First-principles data

| Compound | Symmetry | System | Method | Result |
|---|---|---|---|---|
| ScAlO3 | R-3c | - | r2SCAN | lowest optical phonon frequency at Γ (imaginary shown as negative) -202.5 cm^-1; relative permittivity ε_r (electronic contribution, averaged over directions) 4.224; mean long-wavelength refractive index 2.055; signed birefringence (n_ε − n_ω) -0.092 |
| ordered In0.5Al1.5NP | P3m1 | with the lattice vectors of GaAl3N2P2 | HSE06 | lowest optical phonon frequency at Γ (imaginary shown as negative) 66.04 cm^-1 |